| Formula | Symmetry | Case | Method | Smaller of the magnetic-ion shares of the valence and conduction band edge states in DMFT, taken as 0 when no gap exists or a wide band sets it [%] |
|---|---|---|---|---|
| Nb2Fe | I4/mmm | double counting: fixed, bands: r2scan, kelvin: 600 | r²SCAN+DMFT at 600 K with a fixed double counting | 0.00 |
| MnCr2VTe6 | R-3 | double counting: fixed, kelvin: 600 | r²SCAN+DMFT at 600 K with a fixed double counting | 0.00 |